Calculated properties

According to hybrid DFT (HSE06), a Zr-site vacancy in 1T-ZrS2 (remark: further charges may be stable) has a transition level (+2/0) above Ev of 0.20 eV, a transition level (+2/0) below Ec of 1.47 eV, a transition level (0/-2) above Ev of 1.20 eV and a transition level (0/-2) below Ec of 0.47 eV.

At the hybrid DFT (HSE06) level, a defect pair of an O-site vacancy and a S-for-O substitution in quartz (SiO2) in P3221 (remark: S_O–v_O(+2) has rearranged away from the named sites; S_O–v_O(+2) may not be converged) shows a transition level (+2/0) above Ev of 2.67 eV and a transition level (+2/0) below Ec of 5.11 eV.

At the hybrid DFT (HSE06) level, a W-for-Sb substitution in BaSb2O6 in P-31m shows a donor level (+1/0) above Ev of 3.47 eV and a donor level (+1/0) below Ec of 1.36 eV.

At the r2SCAN+rVV10 with HSE06 band edges level, a Bi-on-Ca antisite in Ca2Bi2Se5 in P-3m1 (remark: further charges may be stable) shows a donor level (+1/0) above Ev of 1.44 eV and a donor level (+1/0) below Ec of 0.01 eV.

According to DD-RSH-CAM, interstitial H in TlPt2Se3 in P-3m1 has a donor level (+1/0) above Ev of 0.91 eV and a donor level (+1/0) below Ec of 0.01 eV.

At the hybrid DFT (HSE06) level, a Sr-site vacancy in δ′-SrSiO3 (site 4e at 0.22 0.1 0.13) shows a double donor level (+2/+1) above Ev of 0.37 eV, a double donor level (+2/+1) below Ec of 6.14 eV, a donor level (+1/0) above Ev of 0.78 eV, a donor level (+1/0) below Ec of 5.73 eV, a transition level (0/-2) above Ev of 1.47 eV and a transition level (0/-2) below Ec of 5.03 eV.

According to DD-RSH-CAM, a Na-on-Dy antisite in NaDySe2 in R-3m (remark: further charges may be stable; 4f levels left out) has a transition level (0/-2) above Ev of 0.75 eV and a transition level (0/-2) below Ec of 2.35 eV.

At the DFT (r2SCAN) level, Sr on Hf's site next to Ta on Hf's site in HfO2 in Pca21 (remark: some electrons of Sr_Hf–Ta_Hf(-4) may be the host's own; some electrons of Sr_Hf–Ta_Hf(-5) may be the host's own; Sr_Hf–Ta_Hf(-5) may not be converged) shows a transition level (-4/-5) above Ev of 4.89 eV.